Q: What does rev-vdW-DF2 give for CaAl2Ge2 (P-3m1, trigonal)?
A: The volume of the unit cell is 110.1 Å³ and the number of formula units Z is 1.